Calculated properties

Compound & Space group & Functional & Cell volume V (10 atoms) [Å³] \\
\hline
cubic FeIn$_{4}$ & Im$\bar{3}$m, cubic & MS-B86bl & 233.0 \\